Boltzmann equation in r²SCAN+U gives VB2O4 (P21/c, No. 14) (temperature: 300) a mode-averaged phonon linewidth normalized by frequency at 300 K in r2SCAN with a Hubbard U correction of 1.0 % and a coherence fraction κC/κL at 300 K (r2SCAN+U, BTE) of 10.11 %.